First-principles data

r2SCAN+rVV10 predicts that KHg(CN)2I in Cmcm has an rms atomic displacement of potassium per Cartesian direction at 298 K of 0.197 angstrom, an rms atomic displacement of mercury per Cartesian direction at 298 K of 0.184 angstrom, an rms atomic displacement of carbon per Cartesian direction at 298 K of 0.177 angstrom, an rms atomic displacement of nitrogen per Cartesian direction at 298 K of 0.208 angstrom and an rms atomic displacement of iodine per Cartesian direction at 298 K of 0.166 angstrom.
r2SCAN+rVV10 predicts that As2InK2Na in Ibam, No. 72 has an rms atomic displacement of potassium per Cartesian direction at 298 K of 0.159 angstrom, an rms atomic displacement of sodium per Cartesian direction at 298 K of 0.137 angstrom, an rms atomic displacement of indium per Cartesian direction at 298 K of 0.110 angstrom and an rms atomic displacement of arsenic per Cartesian direction at 298 K of 0.116 angstrom.
r2SCAN+rVV10 gives K4ZrTe4 in P42/nmc an rms atomic displacement of potassium per Cartesian direction at 298 K of 0.196 angstrom, an rms atomic displacement of zirconium per Cartesian direction at 298 K of 0.142 angstrom and an rms atomic displacement of tellurium per Cartesian direction at 298 K of 0.182 angstrom.
r2SCAN+U predicts that BaFe2O12Se4 in P2/c, No. 13 has an rms atomic displacement of barium per Cartesian direction at 298 K of 0.111 angstrom, an rms atomic displacement of iron per Cartesian direction at 298 K of 0.089 angstrom, an rms atomic displacement of selenium per Cartesian direction at 298 K of 0.094 angstrom and an rms atomic displacement of oxygen per Cartesian direction at 298 K of 0.117 angstrom.
r2SCAN+U predicts that CrO4Y in I4_1/a, No. 88 has an rms atomic displacement of yttrium per Cartesian direction at 298 K of 0.068 angstrom, an rms atomic displacement of chromium per Cartesian direction at 298 K of 0.065 angstrom and an rms atomic displacement of oxygen per Cartesian direction at 298 K of 0.084 angstrom.
r2SCAN gives BaCaAlF7 in P2/c an rms atomic displacement of barium per Cartesian direction at 298 K of 0.095 angstrom, an rms atomic displacement of calcium per Cartesian direction at 298 K of 0.086 angstrom, an rms atomic displacement of aluminum per Cartesian direction at 298 K of 0.081 angstrom and an rms atomic displacement of fluorine per Cartesian direction at 298 K of 0.111 angstrom.
r2SCAN predicts that Ir3Nb in Pm-3m, No. 221 has an rms atomic displacement of niobium per Cartesian direction at 298 K of 0.051 angstrom and an rms atomic displacement of iridium per Cartesian direction at 298 K of 0.048 angstrom.
r2SCAN predicts that CsF6Sb in R-3, No. 148 has an rms atomic displacement of cesium per Cartesian direction at 298 K of 0.176 angstrom, an rms atomic displacement of antimony per Cartesian direction at 298 K of 0.158 angstrom and an rms atomic displacement of fluorine per Cartesian direction at 298 K of 0.209 angstrom.